DFT results

With PBEsol, we obtain for Ni₃LiH₄ (space group Pm3̄m) a cell volume (Z = 1) of 48.85 Å³.
With PBEsol, we obtain for hexagonal ZnTe (space group P6₃mc) a cell volume (4 atoms) of 112.0 Å³.
Calculations on Zn₁₀SeSTe₈ (space group C222) with PBEsol yield a cell volume of 1056 Å³, a number of atoms in the cell of 40 and a volume per atom of 26.41 Å³.
Calculations on SrYPb4 (space group I-4m2) with PET-OMat-S (machine-learned potential) yield a cell volume (Z = 2) of 411.3 Å³.
With SevenNet-l3i5 (machine-learned potential), we obtain for Al₂LuLaO₆ (space group P4/mmm) a cell volume (Z = 1) of 105.2 Å³ and a volume per atom of 10.52 Å³.
Calculations on HgNaP (space group P6₃mc) with BLYP yield a cell volume (6 atoms) of 168.4 Å³.
Calculations on SnSi5 (space group P3m1) with MACE-MPA-0 (machine-learned potential) yield a cell volume of 137.0 Å³, a number of formula units Z of 1 and a volume per atom of 22.83 Å³.
Calculations on WTaC₂ (space group Pmm2) with r²SCAN yield a cell volume (Z = 1) of 43.92 Å³.
With SevenNet-l3i5 (machine-learned potential), we obtain for Hf2SnO6 (space group Immm) a cell volume (18 atoms) of 199.2 Å³ and a volume per atom of 11.07 Å³.
With r²SCAN, we obtain for CdK₂GeSe₄ (space group I4̄) a cell volume (Z = 2) of 492.5 Å³.
Calculations on MoW₃GeSi₇ (space group Cm) with r²SCAN yield a cell volume of 327.0 Å³ and a number of formula units Z of 2.
Calculations on GaFeMn₆C₂ (space group Fm3̄m) with MACE-MPA-0 (machine-learned potential) yield a cell volume (Z = 4) of 443.3 Å³.